AgBS2 (R3c, rhombohedral), n-type conduction by r2SCAN+SOC -> Seebeck coefficient α for a doping density of 1e+18/cm³ at 900 K -764 μV K⁻¹, Seebeck coefficient α for a doping density of 1e+19/cm³ at 900 K -566 μV K⁻¹, Seebeck coefficient α for a doping density of 1e+20/cm³ at 900 K -368 μV K⁻¹, Seebeck coefficient α for a doping density of 1e+21/cm³ at 900 K -169 μV K⁻¹
MgBeS2 (Cm), electrons by r2SCAN+SOC -> Seebeck coefficient α for a doping density of 1e+18/cm³ at 900 K -640 μV K⁻¹, Seebeck coefficient α for a doping density of 1e+19/cm³ at 900 K -442 μV K⁻¹, Seebeck coefficient α for a doping density of 1e+20/cm³ at 900 K -249 μV K⁻¹, Seebeck coefficient α for a doping density of 1e+21/cm³ at 900 K -86 μV K⁻¹
Ba2NiPtO6 (P-3m1, trigonal), p-type transport by r2SCAN+U+SOC (remark: The undoped crystal's own electrons and holes change the coefficient by 10 μV/K or more up to 10¹⁹ per cm³ at 900 K, and the second set's often at heavier doping and lower temperature too. Those values, of which some even have their sign reversed, hang on the gap, and on giving electrons and holes the same relaxation time. HSE06 gives these bands a gap of 2.47 eV; The holes are so heavy that they may hop rather than move in bands, which the calculation assumes) -> Seebeck coefficient α for a doping density of 1e+18/cm³ at 900 K -332 μV K⁻¹, Seebeck coefficient α for a doping density of 1e+19/cm³ at 900 K 568 μV K⁻¹, Seebeck coefficient α for a doping density of 1e+20/cm³ at 900 K 447 μV K⁻¹, Seebeck coefficient α for a doping density of 1e+21/cm³ at 900 K 248 μV K⁻¹
Ba3(BO3)P (P63/mmc, hexagonal), n-type conduction by HSE06+SOC -> Seebeck coefficient α for a doping density of 1e+18/cm³ at 900 K -721 μV K⁻¹, Seebeck coefficient α for a doping density of 1e+19/cm³ at 900 K -522 μV K⁻¹, Seebeck coefficient α for a doping density of 1e+20/cm³ at 900 K -327 μV K⁻¹, Seebeck coefficient α for a doping density of 1e+21/cm³ at 900 K -150 μV K⁻¹
Zn2SiSe4 (I-42m, tetragonal), n-type conduction by HSE06+SOC -> Seebeck coefficient α for a doping density of 1e+18/cm³ at 900 K -460 μV K⁻¹, Seebeck coefficient α for a doping density of 1e+19/cm³ at 900 K -269 μV K⁻¹, Seebeck coefficient α for a doping density of 1e+20/cm³ at 900 K -126 μV K⁻¹
α-molybdic anhydride, n-type conduction by HSE06+SOC -> Seebeck coefficient α for a doping density of 1e+18/cm³ at 900 K -730 μV K⁻¹, Seebeck coefficient α for a doping density of 1e+19/cm³ at 900 K -532 μV K⁻¹, Seebeck coefficient α for a doping density of 1e+20/cm³ at 900 K -335 μV K⁻¹, Seebeck coefficient α for a doping density of 1e+21/cm³ at 900 K -148 μV K⁻¹
rock-salt ScP (Fm-3m), holes by r2SCAN+SOC (remark: The undoped crystal's own electrons and holes change the coefficient by 10 μV/K or more up to 10²¹ per cm³ at 300 K, up to 10²¹ at 600 K and up to 10²¹ at 900 K, and the second set's often at heavier doping and lower temperature too. Those values, of which some even have their sign reversed, hang on the overlap, and on giving electrons and holes the same relaxation time. r2SCAN can close a real gap. HSE06 gives these bands no gap) -> Seebeck coefficient α for a doping density of 1e+18/cm³ at 900 K -11 μV K⁻¹, Seebeck coefficient α for a doping density of 1e+19/cm³ at 900 K -11 μV K⁻¹, Seebeck coefficient α for a doping density of 1e+20/cm³ at 900 K -10 μV K⁻¹, Seebeck coefficient α for a doping density of 1e+21/cm³ at 900 K 1 μV K⁻¹
LaY7O12 (C2/c, monoclinic), p-type transport by r2SCAN+SOC (remark: The holes are so heavy that they may hop rather than move in bands, which the calculation assumes) -> Seebeck coefficient α for a doping density of 1e+18/cm³ at 900 K 838 μV K⁻¹, Seebeck coefficient α for a doping density of 1e+19/cm³ at 900 K 640 μV K⁻¹, Seebeck coefficient α for a doping density of 1e+20/cm³ at 900 K 441 μV K⁻¹, Seebeck coefficient α for a doping density of 1e+21/cm³ at 900 K 242 μV K⁻¹
Rb2LiAlBi2 (Ibam, orthorhombic), n-type conduction by HSE06+SOC -> Seebeck coefficient α for a doping density of 1e+18/cm³ at 900 K -239 μV K⁻¹, Seebeck coefficient α for a doping density of 1e+19/cm³ at 900 K -360 μV K⁻¹, Seebeck coefficient α for a doping density of 1e+20/cm³ at 900 K -250 μV K⁻¹, Seebeck coefficient α for a doping density of 1e+21/cm³ at 900 K -136 μV K⁻¹
MgZn2Se3 (Cc), electrons by r2SCAN+SOC -> Seebeck coefficient α for a doping density of 1e+18/cm³ at 900 K -407 μV K⁻¹, Seebeck coefficient α for a doping density of 1e+19/cm³ at 900 K -217 μV K⁻¹, Seebeck coefficient α for a doping density of 1e+20/cm³ at 900 K -76 μV K⁻¹
Sr6Cu(CN2)2N3 (P21/c, monoclinic), p-type transport by r2SCAN+SOC (remark: The undoped crystal's own electrons and holes change the coefficient by 10 μV/K or more up to 10¹⁸ per cm³ at 900 K, and the second set's often at heavier doping and lower temperature too. Those values hang on the gap, and on giving electrons and holes the same relaxation time. r2SCAN usually makes a gap too narrow. HSE06 gives these bands a gap of 2.31 eV; The holes are so heavy that they may hop rather than move in bands, which the calculation assumes) -> Seebeck coefficient α for a doping density of 1e+18/cm³ at 900 K 717 μV K⁻¹, Seebeck coefficient α for a doping density of 1e+19/cm³ at 900 K 611 μV K⁻¹, Seebeck coefficient α for a doping density of 1e+20/cm³ at 900 K 413 μV K⁻¹, Seebeck coefficient α for a doping density of 1e+21/cm³ at 900 K 210 μV K⁻¹
MgCdSe2 (P-4m2, tetragonal), n-type conduction by HSE06+SOC -> Seebeck coefficient α for a doping density of 1e+18/cm³ at 900 K -413 μV K⁻¹, Seebeck coefficient α for a doping density of 1e+19/cm³ at 900 K -223 μV K⁻¹, Seebeck coefficient α for a doping density of 1e+20/cm³ at 900 K -78 μV K⁻¹
Sr3Te2S (P-3m1), electrons by r2SCAN+SOC -> Seebeck coefficient α for a doping density of 1e+18/cm³ at 900 K -632 μV K⁻¹, Seebeck coefficient α for a doping density of 1e+19/cm³ at 900 K -434 μV K⁻¹, Seebeck coefficient α for a doping density of 1e+20/cm³ at 900 K -241 μV K⁻¹, Seebeck coefficient α for a doping density of 1e+21/cm³ at 900 K -81 μV K⁻¹
NbO2 (P21/c), electrons by HSE06+SOC -> Seebeck coefficient α for a doping density of 1e+18/cm³ at 900 K -681 μV K⁻¹, Seebeck coefficient α for a doping density of 1e+19/cm³ at 900 K -512 μV K⁻¹, Seebeck coefficient α for a doping density of 1e+20/cm³ at 900 K -318 μV K⁻¹, Seebeck coefficient α for a doping density of 1e+21/cm³ at 900 K -149 μV K⁻¹
LaRhO3 (Pnma), holes by HSE06+SOC -> Seebeck coefficient α for a doping density of 1e+18/cm³ at 900 K 786 μV K⁻¹, Seebeck coefficient α for a doping density of 1e+19/cm³ at 900 K 588 μV K⁻¹, Seebeck coefficient α for a doping density of 1e+20/cm³ at 900 K 391 μV K⁻¹, Seebeck coefficient α for a doping density of 1e+21/cm³ at 900 K 209 μV K⁻¹
LiNdGe (P-62m), holes by r2SCAN+SOC (remark: The undoped crystal's own electrons and holes change the coefficient by 10 μV/K or more up to 10²⁰ per cm³ at 300 K, up to 10²⁰ at 600 K and up to 10²¹ at 900 K, and the second set's often at heavier doping and lower temperature too. Those values, of which some even have their sign reversed, hang on the overlap, and on giving electrons and holes the same relaxation time. r2SCAN can close a real gap. In the DFT code and without spin-orbit coupling, HSE06 gives these bands no gap) -> Seebeck coefficient α for a doping density of 1e+18/cm³ at 900 K -30 μV K⁻¹, Seebeck coefficient α for a doping density of 1e+19/cm³ at 900 K -26 μV K⁻¹, Seebeck coefficient α for a doping density of 1e+20/cm³ at 900 K 15 μV K⁻¹, Seebeck coefficient α for a doping density of 1e+21/cm³ at 900 K 122 μV K⁻¹
BaPbO3 (Imma), electrons by HSE06+SOC -> Seebeck coefficient α for a doping density of 1e+19/cm³ at 900 K -210 μV K⁻¹, Seebeck coefficient α for a doping density of 1e+20/cm³ at 900 K -123 μV K⁻¹
YZrF7 (P21, monoclinic), p-type transport by r2SCAN+SOC (remark: The holes are so heavy that they may hop rather than move in bands, which the calculation assumes) -> Seebeck coefficient α for a doping density of 1e+18/cm³ at 900 K 844 μV K⁻¹, Seebeck coefficient α for a doping density of 1e+19/cm³ at 900 K 646 μV K⁻¹, Seebeck coefficient α for a doping density of 1e+20/cm³ at 900 K 448 μV K⁻¹, Seebeck coefficient α for a doping density of 1e+21/cm³ at 900 K 251 μV K⁻¹
SrCu2O4 (I41/a), holes by r2SCAN+SOC (remark: The undoped crystal's own electrons and holes change the coefficient by 10 μV/K or more up to 10¹⁸ per cm³ at 600 K and up to 10¹⁹ at 900 K, and the second set's often at heavier doping and lower temperature too. Those values, of which some even have their sign reversed, hang on the gap, and on giving electrons and holes the same relaxation time. r2SCAN usually makes a gap too narrow. HSE06 gives these bands a gap of 2.30 eV; The holes are so heavy that they may hop rather than move in bands, which the calculation assumes) -> Seebeck coefficient α for a doping density of 1e+18/cm³ at 900 K -88 μV K⁻¹, Seebeck coefficient α for a doping density of 1e+19/cm³ at 900 K 331 μV K⁻¹, Seebeck coefficient α for a doping density of 1e+20/cm³ at 900 K 510 μV K⁻¹, Seebeck coefficient α for a doping density of 1e+21/cm³ at 900 K 320 μV K⁻¹
CaAgBi (P63mc, hexagonal), p-type transport by r2SCAN+SOC (remark: The undoped crystal's own electrons and holes change the coefficient by 10 μV/K or more up to 10²⁰ per cm³ at 300 K, up to 10²⁰ at 600 K and up to 10²⁰ at 900 K, and the second set's often at heavier doping and lower temperature too. Those values, of which some even have their sign reversed, hang on the overlap, and on giving electrons and holes the same relaxation time. r2SCAN can close a real gap. HSE06 gives these bands no gap) -> Seebeck coefficient α for a doping density of 1e+18/cm³ at 900 K -70 μV K⁻¹, Seebeck coefficient α for a doping density of 1e+19/cm³ at 900 K -66 μV K⁻¹, Seebeck coefficient α for a doping density of 1e+20/cm³ at 900 K -17 μV K⁻¹
LaAlH6 (R-3m, rhombohedral), p-type transport by HSE06+SOC -> Seebeck coefficient α for a doping density of 1e+18/cm³ at 900 K 749 μV K⁻¹, Seebeck coefficient α for a doping density of 1e+19/cm³ at 900 K 551 μV K⁻¹, Seebeck coefficient α for a doping density of 1e+20/cm³ at 900 K 355 μV K⁻¹, Seebeck coefficient α for a doping density of 1e+21/cm³ at 900 K 178 μV K⁻¹
wurtzite magnesium telluride (P63mc, hexagonal), p-type transport by HSE06+SOC -> Seebeck coefficient α for a doping density of 1e+18/cm³ at 900 K 690 μV K⁻¹, Seebeck coefficient α for a doping density of 1e+19/cm³ at 900 K 492 μV K⁻¹, Seebeck coefficient α for a doping density of 1e+20/cm³ at 900 K 296 μV K⁻¹, Seebeck coefficient α for a doping density of 1e+21/cm³ at 900 K 122 μV K⁻¹
Bi2TeS5 (Cmcm, orthorhombic), p-type transport by r2SCAN+SOC (remark: The undoped crystal's own electrons and holes change the coefficient by 10 μV/K or more up to 10¹⁹ per cm³ at 600 K and up to 10²⁰ at 900 K, and the second set's often at heavier doping and lower temperature too. Those values, of which some even have their sign reversed, hang on the gap, and on giving electrons and holes the same relaxation time. r2SCAN usually makes a gap too narrow. HSE06 gives these bands a gap of 0.59 eV) -> Seebeck coefficient α for a doping density of 1e+18/cm³ at 900 K -186 μV K⁻¹, Seebeck coefficient α for a doping density of 1e+19/cm³ at 900 K -132 μV K⁻¹, Seebeck coefficient α for a doping density of 1e+20/cm³ at 900 K 225 μV K⁻¹, Seebeck coefficient α for a doping density of 1e+21/cm³ at 900 K 129 μV K⁻¹
tricopper nitride (Cu3N) (Pm-3m, cubic), n-type conduction by r2SCAN+SOC (remark: The undoped crystal's own electrons and holes change the coefficient by 10 μV/K or more up to 10¹⁸ per cm³ at 300 K, up to 10¹⁹ at 600 K and up to 10²⁰ at 900 K, and the second set's often at heavier doping and lower temperature too. Those values hang on the gap, and on giving electrons and holes the same relaxation time. r2SCAN usually makes a gap too narrow. HSE06 gives these bands a gap of 0.76 eV) -> Seebeck coefficient α for a doping density of 1e+18/cm³ at 900 K -150 μV K⁻¹, Seebeck coefficient α for a doping density of 1e+19/cm³ at 900 K -163 μV K⁻¹, Seebeck coefficient α for a doping density of 1e+20/cm³ at 900 K -185 μV K⁻¹, Seebeck coefficient α for a doping density of 1e+21/cm³ at 900 K -73 μV K⁻¹
alpha-BaCu2S2, n-type conduction by HSE06+SOC -> Seebeck coefficient α for a doping density of 1e+18/cm³ at 900 K -658 μV K⁻¹, Seebeck coefficient α for a doping density of 1e+19/cm³ at 900 K -460 μV K⁻¹, Seebeck coefficient α for a doping density of 1e+20/cm³ at 900 K -264 μV K⁻¹, Seebeck coefficient α for a doping density of 1e+21/cm³ at 900 K -86 μV K⁻¹
C5H4Cl2Cu3N3 (P21/m, monoclinic), n-type conduction by HSE06+SOC -> Seebeck coefficient α for a doping density of 1e+18/cm³ at 900 K -730 μV K⁻¹, Seebeck coefficient α for a doping density of 1e+19/cm³ at 900 K -532 μV K⁻¹, Seebeck coefficient α for a doping density of 1e+20/cm³ at 900 K -334 μV K⁻¹, Seebeck coefficient α for a doping density of 1e+21/cm³ at 900 K -137 μV K⁻¹
SrTaAsO6 (P312, trigonal), n-type conduction by HSE06+SOC -> Seebeck coefficient α for a doping density of 1e+18/cm³ at 900 K -604 μV K⁻¹, Seebeck coefficient α for a doping density of 1e+19/cm³ at 900 K -406 μV K⁻¹, Seebeck coefficient α for a doping density of 1e+20/cm³ at 900 K -218 μV K⁻¹, Seebeck coefficient α for a doping density of 1e+21/cm³ at 900 K -75 μV K⁻¹
PdP2O6 (C2/c), holes by HSE06+SOC (remark: The holes are so heavy that they may hop rather than move in bands, which the calculation assumes) -> Seebeck coefficient α for a doping density of 1e+18/cm³ at 900 K 838 μV K⁻¹, Seebeck coefficient α for a doping density of 1e+19/cm³ at 900 K 639 μV K⁻¹, Seebeck coefficient α for a doping density of 1e+20/cm³ at 900 K 440 μV K⁻¹, Seebeck coefficient α for a doping density of 1e+21/cm³ at 900 K 238 μV K⁻¹
rhombohedral NaAsF6 (R-3), holes by HSE06+SOC (remark: The holes are so heavy that they may hop rather than move in bands, which the calculation assumes) -> Seebeck coefficient α for a doping density of 1e+18/cm³ at 900 K 988 μV K⁻¹, Seebeck coefficient α for a doping density of 1e+19/cm³ at 900 K 791 μV K⁻¹, Seebeck coefficient α for a doping density of 1e+20/cm³ at 900 K 593 μV K⁻¹, Seebeck coefficient α for a doping density of 1e+21/cm³ at 900 K 394 μV K⁻¹
Na2Ga2GeS6 (Fdd2), electrons by r2SCAN+SOC -> Seebeck coefficient α for a doping density of 1e+18/cm³ at 900 K -705 μV K⁻¹, Seebeck coefficient α for a doping density of 1e+19/cm³ at 900 K -507 μV K⁻¹, Seebeck coefficient α for a doping density of 1e+20/cm³ at 900 K -310 μV K⁻¹, Seebeck coefficient α for a doping density of 1e+21/cm³ at 900 K -119 μV K⁻¹
NdCuW2O8 (P-1, triclinic), p-type transport by r2SCAN+SOC (remark: The undoped crystal's own electrons and holes change the coefficient by 10 μV/K or more up to 10¹⁸ per cm³ at 900 K, and the second set's often at heavier doping and lower temperature too. Those values hang on the gap, and on giving electrons and holes the same relaxation time. r2SCAN usually makes a gap too narrow. In the DFT code and without spin-orbit coupling, HSE06 gives these bands a gap of 2.52 eV) -> Seebeck coefficient α for a doping density of 1e+18/cm³ at 900 K 690 μV K⁻¹, Seebeck coefficient α for a doping density of 1e+19/cm³ at 900 K 582 μV K⁻¹, Seebeck coefficient α for a doping density of 1e+20/cm³ at 900 K 384 μV K⁻¹, Seebeck coefficient α for a doping density of 1e+21/cm³ at 900 K 185 μV K⁻¹
strontium trisulfide (SrS3) (P-421m, tetragonal), p-type transport by r2SCAN+SOC -> Seebeck coefficient α for a doping density of 1e+18/cm³ at 900 K 830 μV K⁻¹, Seebeck coefficient α for a doping density of 1e+19/cm³ at 900 K 632 μV K⁻¹, Seebeck coefficient α for a doping density of 1e+20/cm³ at 900 K 433 μV K⁻¹, Seebeck coefficient α for a doping density of 1e+21/cm³ at 900 K 235 μV K⁻¹